First-principles data

CaAg2GeSe4 (Pmn21) by hybrid DFT (HSE06) → theoretical min. direct gap 1.89 eV, theoretical band gap with SOC 1.86 eV